Calculations on brizziite (sodium antimonate) with r2SCAN+rVV10 yield a magnetic moment of 0.00 μB per formula unit.
With DFT (PBE), we obtain for YCoC2H [Amm2] a magnetic moment of 0.00 μB/formula unit.
With r2SCAN meta-GGA, we obtain for Li2Ni2Ga3 [Cmmm] a total spin moment per formula unit of 0.00 μB.
Calculations on cubic perovskite calcium ferrate(IV) [Pm-3m, No. 221] with HSE12 yield a magnetic moment of 4.0 μB/formula unit.
Calculations on orthorhombic Sr<sub>3</sub>MnO<sub>4</sub> [Pmn2<sub>1</sub>, No. 31] with r2SCAN meta-GGA yield a net magnetic moment of 0.00 μB per formula unit.
With WC, we obtain for tetragonal Pd<sub>2</sub>NiIn [P4/mmm, No. 123] a magnetic moment per formula unit of 0.45 μB.
With r2SCAN+U, we obtain for trigonal Cs3Ag2UBr9 [No. 164] a total magnetic moment per formula unit of 0.00 μB.
Calculations on rhombohedral Ba<sub>4</sub>Pb<sub>3</sub>TiO<sub>12</sub> [R-3c, No. 167] with HSE06 hybrid DFT yield a magnetic moment of 0.00 μB per formula unit.
Calculations on tetragonal Mn<sub>4</sub>N<sub>3</sub> [P4/mmm, No. 123] with r2SCAN meta-GGA yield a total spin moment per formula unit of 0.54 μB.
Calculations on monoclinic SnHgAg2SeS3 [Pc] with HSE06 hybrid DFT yield a total magnetic moment of 0.00 μB per formula unit.
With r2SCAN meta-GGA, we obtain for Gd2W2O9 [P21/c] (remark: the magnetic order is undecided) a net magnetic moment per formula unit of 0.00 μB.
With DFT (PBEsol), we obtain for tetragonal Ba<sub>2</sub>SrRuO<sub>6</sub> [I4/m, No. 87] (remark: not the ground state) a magnetic moment per formula unit of 1.98 μB.